Computed values

Q: What does r²SCAN with HSE06 band edges give for Li on Zn's site in CaZn3O4 (Cm) (site 2a at 0.24 0 0.89)?
A: The free-to-bound emission linewidth at 300 K (electron capture in charge state 0) is 0.48 eV.

Task: estimate the DFT-HSE06 result for Ga9As8N (P31m, No. 157).
Answer: calculated SOC-corrected band gap 0.24 eV

Task: estimate the r²SCAN shifted to the HSE06 gap result for ScAuBa2O6 (R-3m, No. 166).
Answer: index of refraction at 589 nm for light polarized perpendicular to the c-axis 2.31 and refractive index n in the crystallographic c direction at λ = 589 nm 2.40

Q: What does DFT-HSE06 give for FeSrSbO5 (C2/c, No. 15)?
A: The electronic part of the relative permittivity (εel) is 3.70, the index of refraction (n) is 1.92, the birefringence Δn is 0.107, the electronic zero-frequency reflectivity R(0) is 0.100 and the clamped-ion polarisability is 12.4 Å³ per formula unit.

Q: What does sX-LDA give for ZrAl2O5 (Cmcm, No. 63) ((001) biaxial strain, ε∥ = +1%, ε⊥ = 0)?
A: The calculated electronic band gap is 6.3 eV.

Q: What does DFT-r2SCAN give for NaCd2ScCl8 (P2/m)?
A: The r2SCAN gap without SOC is 3.76 eV.

Q: What does DFT-r2SCAN give for CuFe5Hf6 (Immm, No. 71)?
A: The mean Bader atomic volume of hafnium is 14.1 Å^3, the mean Bader atomic volume of iron is 17.4 Å^3 and the mean Bader atomic volume of copper is 16.5 Å^3.

Q: What does r²SCAN+rVV10 give for AuBi2Se2 (P21/m, No. 11)?
A: The rigidity modulus is 13.8 GPa, the Young modulus is 37.1 GPa, the lateral contraction ratio ν is 0.34, the ρ is 9.21 g/cc, the bulk modulus −V(∂P/∂V) is 36.7 GPa and the elastic anisotropy index Aᵁ is 1.5.